{"formula": "Na2CuF4", "sg": "P2_1/c, no. 14", "xc": "DFT (r2SCAN)", "net magnetic moment [μB/formula unit]": 1.00}